DFT results

Calculations on Ti11IrO24 (P2) with r2SCAN+U yield a net magnetic moment of 0.00 μB/formula unit.

With r2SCAN0, we obtain for F6 Si1 Sr1 (Fm-3m, No. 225) a net magnetic moment of 0.00 μB/formula unit.

With OFR2, we obtain for Co3 Mn5 Nb3 Zn1 (P3m1, No. 156) (remark: another spin order may be lower) a net magnetic moment of 1.92 μB/formula unit.

With r2SCAN+rVV10, we obtain for Au1 Ga1 Se2 (I-42d, No. 122) a net magnetic moment of 0.00 μB/formula unit.

With r2SCAN+rVV10, we obtain for PdTiF8 (C2) a net magnetic moment of 0.00 μB/formula unit.

Calculations on Co1 Zn1 (P6/mmm, No. 191) with DFT-PBE (remark: another spin order may be lower) yield a net magnetic moment of 1.30 μB/formula unit.

With DFT-PBE, we obtain for B4 Mn13 Y4 (Cmmm, No. 65) (remark: another spin order may be lower) a net magnetic moment of 22.45 μB/formula unit.

With r2SCAN+rVV10, we obtain for Ba3 Ge2 Si2 Te1 (Cm, No. 8) a net magnetic moment of 0.00 μB/formula unit.

With DFT (r2SCAN), we obtain for Eu1 Gd4 N5 (I4/mmm, No. 139) a net magnetic moment of 34.0 μB/formula unit.

With DFT (r2SCAN), we obtain for InGeF7 (P-1) a net magnetic moment of 0.00 μB/formula unit.

With DFT (r2SCAN), we obtain for SrPtZn2 (R-3m) a net magnetic moment of 0.00 μB/formula unit.

With DFT (r2SCAN), we obtain for Ge1 La1 Rh2 (Cmcm, No. 63) a net magnetic moment of 0.00 μB/formula unit.

With r2SCAN+U+rVV10, we obtain for CoSnNbO6 (P-31c) a net magnetic moment of 0.00 μB/formula unit.

Calculations on Cu1 Pd1 Pt1 S3 (P-4m2, No. 115) with DFT (r2SCAN) yield a net magnetic moment of 0.00 μB/formula unit.

Calculations on Ti9GeAs8 (P-6m2) with r2SCAN+rVV10 yield a net magnetic moment of 0.00 μB/formula unit.

Calculations on Mo1 S6 V1 Zr1 (P3m1, No. 156) with r2SCAN+rVV10 (remark: another spin order may be lower) yield a net magnetic moment of 1.05 μB/formula unit.

Calculations on MgAgAs-type ErPdSb with DFT (r2SCAN) (remark: 4f moments left out) yield a net magnetic moment of 0.00 μB/formula unit.

Calculations on Ce1 Np1 O4 (Fd-3m, No. 227) with r2SCAN+U yield a net magnetic moment of 3.0 μB/formula unit.

Calculations on C2 Ca1 N2 S2 (C2/c, No. 15) with DFT (r2SCAN) yield a net magnetic moment of 0.00 μB/formula unit.

With r2SCAN+rVV10, we obtain for Mg14 O15 Zn1 (I4/m, No. 87) a net magnetic moment of 0.00 μB/formula unit.

With DFT (r2SCAN), we obtain for Ti1 V3 (Fm-3m, No. 225) a net magnetic moment of 0.9 μB/formula unit.

Calculations on Ba1 F6 K1 Sc1 (P3m1, No. 156) with DFT (r2SCAN) yield a net magnetic moment of 0.00 μB/formula unit.

Calculations on Ba3 Mo2 O9 (C2/c, No. 15) with HSEsol yield a net magnetic moment of 0.00 μB/formula unit.

With DFT (r2SCAN), we obtain for As1 Ca2 Ir2 P1 (P21, No. 4) a net magnetic moment of 0.00 μB/formula unit.

Calculations on Al2 Ir2 La1 (P4/nmm, No. 129) with DFT (r2SCAN) yield a net magnetic moment of 0.00 μB/formula unit.

With DFT (r2SCAN), we obtain for Ni1 Pt1 (P2, No. 3) a net magnetic moment of 1.21 μB/formula unit.

Calculations on Cl3 In1 V1 (Imma, No. 74) with r2SCAN+U+rVV10 yield a net magnetic moment of 0.00 μB/formula unit.

With DFT (r2SCAN), we obtain for Co1 Cs2 H4 (I4/mmm, No. 139) (remark: another spin order may be lower) a net magnetic moment of 1.00 μB/formula unit.

With PBEsol+U, we obtain for Ba1 Mn1 O4 Pb1 (I4mm, No. 107) a net magnetic moment of 0.00 μB/formula unit.

With r2SCAN+rVV10, we obtain for F6 In1 Si1 Tl1 (P3m1, No. 156) a net magnetic moment of 0.00 μB/formula unit.

Calculations on B1 Li1 O5 Zn3 (C2221, No. 20) with DFT (r2SCAN) yield a net magnetic moment of 0.00 μB/formula unit.

Calculations on Na2LiNpO4 (P2/m) with DFT (r2SCAN) yield a net magnetic moment of 2.0 μB/formula unit.